Co2Ir in Immm by DFT-r2SCAN => calculated band-gap energy (incl. SOC) 0.00 eV
Ba2NiSn3 in Fmmm by DFT-r2SCAN => calculated band-gap energy (incl. SOC) 0.00 eV
Sr2LuRuO6 in P21/c by DFT-HSE06 => calculated band-gap energy (incl. SOC) 2.32 eV
Mn3Ir in P63/mmc by DFT-r2SCAN => calculated band-gap energy (incl. SOC) 0.00 eV [experiment: Mn3Ir (L12 (AuCu3 type), Pm-3m): band gap 0 eV (metallic, no gap)]